Computed values

r²SCAN+U predicts that BaV₁₃O₁₈ (space group #1) has a magnetic moment of 0.00 μB/formula unit. PBEsol+SOC predicts that ErZrCo2 (space group P4/mmm) (remark: another spin order may be lower) has a magnetic moment of 3.48 μB/formula unit. PBE predicts that LaZnPO (space group P4/nmm) has a magnetic moment of 0.00 μB/formula unit. WC gives Ba₃FeC₄ (space group #2) (remark: another spin order may be lower) a magnetic moment of 1.09 μB/formula unit. r2SCAN gives Ra₂LuTaO₆ (space group #225) a magnetic moment of 0.00 μB/formula unit. r2SCAN predicts that CoSeS (space group P213) has a magnetic moment of 1.00 μB/formula unit. LDA predicts that CaRuO3 (space group I4/mcm) has a magnetic moment of 0.97 μB/formula unit. LDA predicts that MnBi₂SnO₆ (space group #8) (remark: another spin order may be lower) has a magnetic moment of 4.63 μB/formula unit. r2SCAN gives Cs2KEuF6 (space group P-1) a magnetic moment of 6.0 μB/formula unit. LDA predicts that B20 MnSi (space group #198) has a magnetic moment of 0.74 μB/formula unit. r²SCAN+U gives Sr5Co2Fe2O11 (space group Immm) a magnetic moment of 0.00 μB/formula unit. r²SCAN+rVV10 gives RuIr₂O₇ (space group #20) a magnetic moment of 0.00 μB/formula unit. r²SCAN+rVV10 predicts that KHg₂TlAs₂ (space group #11) has a magnetic moment of 0.00 μB/formula unit. r2SCAN gives CoPtCuGa (space group #216) a magnetic moment of 0.00 μB/formula unit. PBE gives KIr₂P₂ (space group #139) a magnetic moment of 0.00 μB/formula unit. r²SCAN+rVV10 predicts that CaPb2TeO6 (space group R-3) has a magnetic moment of 0.00 μB/formula unit. PBE0 predicts that NaScTi₂O₆ (space group #11) has a magnetic moment of 0.00 μB/formula unit. r2SCAN gives Ni₂Sn (space group #194) a magnetic moment of 0.00 μB/formula unit. r2SCAN predicts that Hf₃Os₅Ga₂ (space group #166) has a magnetic moment of 0.00 μB/formula unit. LDA gives UPS (space group P4/nmm) a magnetic moment of 1.77 μB/formula unit. rVV10 gives CuHg(SeO₃)₂ (space group #14) (remark: in its own antiferromagnetic order) a magnetic moment of 0.00 μB/formula unit. r²SCAN+rVV10 gives Ba₂TiTaS₆ (space group #164) a magnetic moment of 0.00 μB/formula unit. PBEsol predicts that NbTi₂VS₈ (space group #10) (remark: another spin order may be lower) has a magnetic moment of 1.10 μB/formula unit. HSE06 gives Np2Rh2Zn (space group P4/mbm) (remark: another spin order may be lower) a magnetic moment of 7.92 μB/formula unit. r2SCAN gives BaPdIn2Sn (space group I4mm) a magnetic moment of 0.00 μB/formula unit. r2SCAN predicts that Ba₅C₂₄F₈ (space group #143) has a magnetic moment of 0.00 μB/formula unit. PBEsol gives TaWOsB (space group #36) a magnetic moment of 0.00 μB/formula unit. PBE+U predicts that CsFePO4 (space group Pna21) has a magnetic moment of 0.00 μB/formula unit. r2SCAN gives Ce2O3 (space group P-3m1) (remark: in its own antiferromagnetic order) a magnetic moment of 0.00 μB/formula unit. r²SCAN+SOC predicts that tetragonal perovskite SrRuO₃ (space group #140) has a magnetic moment of 2.00 μB/formula unit. r²SCAN+U predicts that CaTi2O4 (space group Cmcm) has a magnetic moment of 0.00 μB/formula unit. LDA gives AlNi₃Pt₄ (space group #139) a magnetic moment of 0.00 μB/formula unit.